C6H3F3 (C2/c), at 4.5 GPa | HSE12 (remark: doubtful) | hole mass (harmonic mean over directions): 2.968 m_e
Cs2K4Mg2O5 (C2/m) | r2SCAN shifted to the HSE06 gap | refractive index at long wavelengths: 1.72 | electronic permittivity: 2.96 | refractive index at 589 nm: 1.77 | birefringence at long wavelengths: 0.051 | birefringence at 589 nm: 0.057 | Abbe number: 20
Sr3Pt4Zn7 (C2/m) | DFT-r2SCAN | states at the Fermi level: 0.42 per eV per atom
GdRu2SiP (I4mm) | DFT-r2SCAN | field gradient Vzz (Gd): -14.0 ×10²¹ V/m² | field gradient's asymmetry (Gd): 0.01 | quadrupole coupling size (Gd): 429 MHz | highest NQR line (Gd): 215 MHz | field gradient Vzz (Ru): 2.64 ×10²¹ V/m² | field gradient's asymmetry (Ru): 0.48